DFT results

crystal	space group	functional	unit cell volume (Z = 2) [Å³]
AlCuPd2	I4/mmm	hybrid DFT (HSE06)	109.4